Calculated properties

RuMo2Te4 (space group P1)
functional: r2SCAN+rVV10
elastic stiffness C24: 3.5 GPa
elastic stiffness C25: 1.1 GPa
elastic stiffness C26: -9.2 GPa
elastic stiffness C34: -6.4 GPa
elastic stiffness C35: -1.4 GPa
elastic stiffness C36: 1.7 GPa

NiIrO4 (space group Cmmm)
functional: r2SCAN+U
elastic stiffness C44: 72.5 GPa
elastic stiffness C55: 120 GPa
elastic stiffness C66: 30.7 GPa

AgZnGaSe3 (space group Cm)
functional: r2SCAN+rVV10 and r2SCAN
elastic stiffness C44: 24.4 GPa
elastic stiffness C55: 22.7 GPa
elastic stiffness C66: 15.1 GPa
elastic stiffness C15: -2.1 GPa
elastic stiffness C25: -6.6 GPa
elastic stiffness C35: 7.5 GPa

Mn3Fe2Sn(PO4)6 (space group P1)
functional: r2SCAN+U
elastic stiffness C45: 5.4 GPa
elastic stiffness C46: -1.7 GPa
elastic stiffness C56: 2.0 GPa